Simulation summary

- ordered In0.5Al0.5P (space group P-4m2, No. 115): a model fitted to full electron-phonon transport (PBEsol, on bands fitted to HSE06's, with spin-orbit coupling) best power factor with holes, as a mean over directions, by a model fitted to full matrix elements 21 μW/(cm K²)
- cubic boron monoarsenide: a model fitted to full electron-phonon transport (PBEsol, on bands fitted to HSE06's, with spin-orbit coupling) best power factor with holes, as a mean over directions, by a model fitted to full matrix elements 100 μW/(cm K²)